Calculated properties

Crystal; Space group; Case; Functional; Remark; Result
LaAu₂Zn₅; Immm; -; DFT (r2SCAN); -; "interband ε2 (0.5 eV) 70; interband ε2 (0.75 eV) 47; interband ε2 (1 eV) 39; interband ε2 (1.25 eV) 31; interband ε2 (1.5 eV) 29; interband ε2 (2 eV) 19"
Ca₂Cu₂Al₃; C2/m; (201̄) facet, Al-terminated, with Cu beneath; DFT (r2SCAN); -; work function 4.34 eV
Cs₂KCuF₆; Fm3̄m; -2.4% biaxial strain in the (111) plane; DFT (PBEsol); -; lowest optical phonon at the zone centre (negative if imaginary) 60.79 cm⁻¹
TlAlCl₄ (thallium tetrachloroaluminate); Pnma; -; r2SCAN+rVV10; -; "energy above hull 0.0 meV/atom; cohesive energy 3.59 eV/atom; density 3.67 g/cm³; formation energy with spin-orbit coupling -1.669 eV/atom"
AgAuN₄Te₂; P1̄; -; DFT-LDA; -; mean electron mass 0.74 m_e
Co4Al3Si; P4/mmm; -; DFT (r2SCAN); -; "magnetisation 0.21 T; spin polarisation at Fermi level 54 %"
KMoBr6; R-3m; on the lattice of RbMoBr6; DFT (PBEsol); -; net moment 0.12 μB/atom
P4̄2₁c Pd₄Se(001) on top of Pca2₁ ZrO₂(100); -; -; r2SCAN+rVV10; this method failed a lab check: work of separation; work of separation 1.34 J/m²
Pu₄LaCo₃; I4/mcm; -; DFT (PBEsol); doubtful; volume 19.3 Å³/atom
double perovskite Ba₂CaTeO₆; -; -; the RPA on formation and cohesion (on r2SCAN's orbitals); -; "cohesive energy by the RPA 4.89 eV per atom; formation energy by the RPA -2.68 eV per atom"
amorphous Ge₀.₃₇S₀.₆₃; -; -; a learned potential; -; "density 2.830 g/cm³; number density 36.206 atoms/nm³; mean coordination 2.710"
V₁₂CoGa₃; Pmmm; -; DFT (r2SCAN); -; volume 13.2 Å³/atom
TiMnPt₁₄; P4/mmm; -; DFT (r2SCAN); -; largest spin moment within a sphere 4.03 μB
MnB₂ (manganese diboride); Immm; -; DFT (r2SCAN); -; "interband ε2 (3 eV) 19; interband ε2 (5 eV) 13"
FeIr₃Rh₁₂; P4/mmm; -; PBEsol+DMFT; -; "largest lasting moment of a d shell in the paramagnet 2.584 μB; largest instantaneous moment of a d shell 2.853 μB"
ordered In₀.₅Ga₁.₅S₃; P2₁; -; r2SCAN+rVV10; -; "density 3.83 g/cm³; energy above competing phases 13 meV/atom; cohesive energy 3.82 eV/atom"